First-principles data

Calculations on an Ag(001)/Ta-terminated Ta2N(10−11) (ε-Fe2N type) stack with r2SCAN+rVV10 yield an ideal work of separation (W_sep) of 3.05 J/m2, an adhesion work (no more than twice the surface energy of the metal) of 2.59 J/m2, a contact angle of 0 deg and a separation between the metal and substrate slabs of 1.51 Å.
Calculations on the S 2p core level of chalcopyrite CuGaS2 in I-42d (reference: 2H-TaS2, in space group 194) with DFT-r2SCAN yield a BE relative to the VBM of 162.39 eV, a core-level ΔE_b of 1.58 eV, a core-level shift excluding final-state screening of 1.01 eV and a final-state contribution to the CLS of 0.58 eV.
Calculations on the Se self-interstitial in monoclinic Mg3Te2Se in Cc, No. 9 with r2SCAN+rVV10 with HSE06 band edges yield a charge-state transition level (+/2+) referenced to the VBM of 0.04 eV, a charge-state transition level (+/2+) under the CBM of 3.16 eV, a charge-state transition level (0/+) referenced to the VBM of 0.55 eV, a charge-state transition level (0/+) under the CBM of 2.65 eV, a charge-state transition level (2−/0) referenced to the VBM of 2.36 eV and a charge-state transition level (2−/0) under the CBM of 0.84 eV.
Calculations on hexagonal Rh2Mg4GeSi in P-6m2, No. 187 with DFT-r2SCAN yield a ρλ product along the least favorable axis of 196 ×10⁻¹⁶ Ω m².
With DFT-r2SCAN, we obtain for Na5CoO2Te in P4/mmm an antiferromagnetic transition temperature of 14 K, a T_MF of 27 K, a Weiss temperature of -34 K, a total magnon bandwidth W_mag of 7.0 meV, a maximum magnon velocity of 3.5 km/s and a spin-wave velocity along the slowest direction of 1.1 km/s.
Calculations on Cd3ZnTe4 in I-42m with r2SCAN+rVV10 and r2SCAN yield a Froehlich coupling parameter of the electron polaron of 0.284, an e⁻ polaron binding energy of 6.1 meV, an electron-polaron mass m_pol of 0.10 m0, a hole Fröhlich coupling constant of 0.638, an E_b (hole polaron) of 14 meV and an average energy of the polar longitudinal-optic modes of 21 meV.
With DFT-r2SCAN, we obtain for cubic Al3Ta3C in Fd-3m, No. 227 a pressure coefficient of the highest-frequency mode of 4.6 cm-1/GPa, a Grüneisen parameter of the highest-frequency mode of 1.45, a minimum mode Grüneisen parameter for frequencies at or above 50 cm-1 of 1.22 and a K of 203 GPa.
With r2SCAN+rVV10, we obtain for rhombohedral Zr3HfS8 in R-3m, No. 166 a mean atomic volume of 23.3 Å3/atom.
Calculations on trigonal Ir4NiCoSi4 in P-3m1, No. 164 ((1,1) superlattice) with DFT-HSE06 yield a mean atomic volume of 13.2 Å3/atom.
With DFT-HSE06, we obtain for a Pb-on-Hf substitution in non-crystalline La18.18Hf18.18O63.64 (remark: this method missed its lab check; a learned potential made the glass) a trap level σ over sites (vertical transition 0 → -1, energies from E_v) of 0.50 eV, a trap level σ over sites (vertical transition -1 → 0, energies from E_v) of 0.33 eV, a trap level σ over sites (vertical transition -1 → -2, energies from E_v) of 0.31 eV and a trap level σ over sites (vertical transition -2 → -1, energies from E_v) of 0.34 eV.
With DFT-HSE06, we obtain for triclinic Hf7CeO16 in P1, No. 1 a calculated electronic band gap E_g with SOC included of 3.56 eV.
Calculations on BiPaCl2F6 in Pmmn with r2SCAN+rVV10 yield an E_form of -3.05 eV per atom.
With r2SCAN+rVV10, we obtain for monoclinic Pb2Cl3F in C2/m, No. 12 a hull distance of 100 meV/atom, a cohesion energy of 3.52 eV per atom, a mass per unit volume of 5.56 g/cm3 and a formation energy E_f calculated with spin–orbit coupling (SOC) of -1.568 eV per atom.
With DFT-r2SCAN, we obtain for orthorhombic Lu2BaO4 in Pnma, No. 62 (T = 300 K) a frequency below which phonons contribute 50% of κ_L in 100 nm grains of 84 cm-1 and a frequency below which phonons contribute 90% of κ_L in 100 nm grains of 147 cm-1.
With DFT-r2SCAN, we obtain for tetragonal Ir3MoTi4 in I4/mmm, No. 139 a density of electronic states g(E) within roughly 0.2 eV on either side of the Fermi level of 0.508 states/eV per atom, an isotropic shear modulus μ (Hill approximation) of 79.18 GPa, an isotropic Young's modulus in the Voigt–Reuss–Hill (VRH) scheme of 213.3 GPa, a c11 of 364.7 GPa, a c12 of 164.5 GPa and a c13 of 155.8 GPa.
With r2SCAN+U, we obtain for the (012) surface of monoclinic GaFeLa2O6 in P2_1/c, No. 14 an E_surf of 1.32 J/m2.
Calculations on triclinic C10H8Br2F2N2Pd in P-1, No. 2 (1 GPa) with HSEsol yield a calculated smallest valence-to-conduction band gap at the same k-point of 3.588 eV.
With r2SCAN with HSE06 band edges, we obtain for an Er-on-Ag substitution in tetragonal BeAg2GeS4 in I-4, No. 82 (Wyckoff position 2c at (0, 0.5, 0.25)) (remark: further charges may be stable) a zero-phonon line for hole capture in charge state 0 of 1.51 eV, a reorganization energy for hole capture by the q = 0 defect of 0.52 eV, an average phonon energy ⟨ħω⟩ for hole trapping at a defect of charge 0 of 29 meV, a classical barrier for nonradiative hole capture in charge state 0 of 0.47 eV, a peak emission energy E_em for hole capture at charge 0 (if radiative) of 0.99 eV and a free-to-bound emission linewidth at room temperature (hole capture in charge state 0) of 0.40 eV.
With DFT-PBEsol, we obtain for rhombohedral Ta2BaAs2O11 in R-3m, No. 166 (biaxially strained by -1.2% in the (11-20) plane) a mean atomic volume of 15.2 Å3/atom.
With DFT-r2SCAN, we obtain for orthorhombic Pd6NiMn2 in Fmmm, No. 69 an elastic constant C44 of 84.8 GPa, an elastic constant C55 of 87.6 GPa and an elastic constant C66 of 93.7 GPa.
Calculations on orthorhombic InSr3P3 in Pnma, No. 62 with strained cells' stresses (r2SCAN+rVV10) yield a longitudinal modulus C_L as entered in AMSET of 84 GPa.
With DFT-PBEsol, we obtain for hexagonal SnCuNb in P6_3/mmc, No. 194 a min. optical phonon freq. at Γ (imag. as negative) of 77.56 cm-1.
With RPA@r2SCAN, we obtain for rhombohedral ZnMg3Ge2O8 in R-3m, No. 166 an E_form of -2.44 eV per atom.
With DFT-r2SCAN, we obtain for monoclinic IrAg2Ca2O6 in C2/m, No. 12 a calculated bandgap of 0.39 eV.